First-principles data

When LaY2Co2B2O3 in I4/mmm (+1% biaxial strain in the (001) plane) is calculated with PBEsol+DMFT, the electronic heat capacity coefficient γ is 8.37 mJ/(mol K²).
We ran DFT (r2SCAN) on Al₄CaGa₂ in P4₂/mnm, #136 and found that its energy above hull is 53 meV/atom, its cohesive energy is 3.40 eV/atom, its states at Fermi level is 0.23 per eV per atom, its unenhanced Sommerfeld coefficient is 3.78 mJ/(mol K²) and its density is 3.64 g/cm³.
When Au₂CuZn₆ in Immm, #71 is calculated with DFT (r2SCAN), the energy above hull is 66 meV/atom, the cohesive energy is 2.28 eV/atom, the states at Fermi level is 0.29 per eV per atom, the unenhanced Sommerfeld coefficient is 6.12 mJ/(mol K²), the density is 9.95 g/cm³ and the formation energy with spin-orbit coupling is -0.116 eV/atom.
We ran DFT (r2SCAN) on Cu₂O₅Sr₂ in Pbam, #55 and found that its isochoric heat capacity (50 K) is 31.5 J/(mol K), its isochoric heat capacity (100 K) is 90.9 J/(mol K), its isochoric heat capacity (200 K) is 160.2 J/(mol K), its isochoric heat capacity (298 K) is 189.0 J/(mol K), its isochoric heat capacity (600 K) is 214.2 J/(mol K) and its isochoric heat capacity (1000 K) is 220.5 J/(mol K).
When LiNiSe₃U in P2₁/m, #11 is calculated with DFT (r2SCAN), the energy above hull is 46 meV/atom, the cohesive energy is 4.38 eV/atom, the states at Fermi level is 0.41 per eV per atom, the unenhanced Sommerfeld coefficient is 5.82 mJ/(mol K²), the density is 7.01 g/cm³ and the formation energy with spin-orbit coupling is -1.171 eV/atom.
When LaN₄Nb₂Ni in Cmcm, #63 is calculated with DFT (r2SCAN), the energy above hull is 65 meV/atom, the cohesive energy is 6.20 eV/atom, the states at Fermi level is 0.11 per eV per atom, the unenhanced Sommerfeld coefficient is 2.08 mJ/(mol K²) and the density is 7.77 g/cm³.
We ran PBEsol+DMFT on CuFeN in P4/nmm, #129 and found that its electronic heat capacity coefficient γ is 19.749 mJ/(mol K²).
We ran PBEsol+DMFT on Co₂NNiZn in P4/mmm, #123 and found that its electronic heat capacity coefficient γ is 37.220 mJ/(mol K²).